First-principles data

compound & symmetry & theory & remark & result \\
\hline
Rb2UBr2Cl4 & C2/m & r²SCAN+U & - & nearest-neighbour bond length d(U–Cl) 2.62 Å; nearest-neighbour bond length d(U–Br) 2.81 Å; nearest-neighbour bond length d(Rb–Cl) 3.44 Å \\
LaMnCrO6 & P-31c & r²SCAN+U & without LO-TO splitting & maximum zone-center phonon frequency (no LO-TO splitting) 732 1/cm \\